First-principles data

| Compound | System | Functional | Remark | Result |
|---|---|---|---|---|
| non-crystalline Ta₂O₅ | Hᵢ | HSE | this method failed its lab check; a learned potential made the glass | site-to-site spread (1σ) of the (+1/-1) transition level above the valence band maximum 0.23 eV |
| non-crystalline Si₄N₂O₅ | Ni_{Si} | HSE | this method failed its lab check in oxides; a learned potential made the glass; HSE06 spreads holes too much in silica | site-to-site spread (1σ) of the (0/-1) transition level above the valence band maximum 0.69 eV; site-to-site spread (1σ) of the (-1/-2) transition level above the valence band maximum 0.47 eV |
| amorphous Si3N4 | Sn on Si's site | HSE | this method failed its lab check in oxides; a learned potential made the glass | site-to-site spread (1σ) of the (0/-1) transition level above the valence band maximum 0.21 eV; site-to-site spread (1σ) of the (-1/-2) transition level above the valence band maximum 0.60 eV; site-to-site spread (1σ) of the (0/-2) transition level above the valence band maximum 0.37 eV |
| non-crystalline Al₂HfO₅ | Cᵢ | HSE | this method failed its lab check; a learned potential made the glass; often metastable | site-to-site spread (1σ) of the (+1/0) transition level above the valence band maximum 0.49 eV; site-to-site spread (1σ) of the (+1/-1) transition level above the valence band maximum 0.26 eV |